- La2NOCl in P3m1: SevenNet-l3i5 (machine-learned potential) bulk modulus K 55 GPa